Calculated properties

Compound	Symmetry	Method	Energy above hull [meV/atom]	Cohesive energy [eV/atom]	States at Fermi level [per eV per atom]	Unenhanced Sommerfeld coefficient [mJ/(mol K²)]	Density [g/cm³]	Formation energy with spin-orbit coupling [eV/atom]
Rh4Cu15Au	P4/mmm, no. 123	r2SCAN meta-GGA	29	4.16	0.64	30.2	10.54	0.018